DFT results

La3 O6 Y1 (R-3) / MACE-MPA-0 (machine-learned potential) / cell volume V (hexagonal axes) 539.2 Å³ / number of atoms in the cell 30
Ti3Mo2Cu (P4/mmm) / HSE / unit-cell volume 92.25 Å³ / number of formula units Z 1 / volume per atom 15.37 Å³
Ga1 In3 Pd6 Ti2 (Cmmm) / r²SCAN / unit-cell volume (24 atoms) 393.3 Å³
Cd3 S1 Se1 Te1 (Imm2) / PET-MAD-S 1.6 (machine-learned potential) / unit cell volume (Z = 2) 355.3 Å³
Pd1 Pt1 Te2 (R3m) / vdW-DF-cx / conventional cell volume (hexagonal axes, 12 atoms) 270.0 Å³
Pb4 S1 Se3 (R-3m) / HSE / cell volume V (hexagonal axes) 687.8 Å³ / number of formula units Z 3 / volume per atom 28.66 Å³
Ag9 F42 Lu11 (P-6) / HSE / unit-cell volume (Z = 1) 793.6 Å³
YAu3 (Pmmn) / r²SCAN / volume of the unit cell (Z = 2) 158.6 Å³
InAlTe3 (R-3) / PET-MAD-S 1.6 (machine-learned potential) / cell volume (hexagonal axes) 890.2 Å³ / number of atoms in the cell 30
Ni3 Pt1 Sb4 Y4 (P-43m) / SevenNet-l3i5 (machine-learned potential) / cell volume (Z = 1) 265.7 Å³
Bi7 Ga5 In2 (R3m) / r²SCAN / volume of the unit cell (hexagonal axes, Z = 3) 1423 Å³ / volume per atom 33.89 Å³
As1 Ca1 In1 O1 (P63mc) / DFT-LDA / volume of the unit cell 162.8 Å³ / number of atoms in the cell 8